First-principles data

| compound | symmetry | method | result |
|---|---|---|---|
| ClF₆K | R3̄ | r2SCAN shifted to the HSE06 gap | ordinary refractive index at 589 nm 1.87; n (E ∥ c, λ = 589 nm) 1.89 |
| LaCuIn6 | P4/mmm | DFT-r2SCAN | plasma frequency 4.16 eV; root-mean-square Fermi velocity 7.56 ×10⁵ m/s; product of electrical resistivity ρ and carrier mean free path λ 23.2 ×10⁻¹⁶ Ω m²; plasma frequency along the direction where it is lowest 3.37 eV; max. plasma freq. 4.51 eV; electrical resistivity times electron mean free path (ρ·λ) for transport along the best axis 20.3 ×10⁻¹⁶ Ω m² |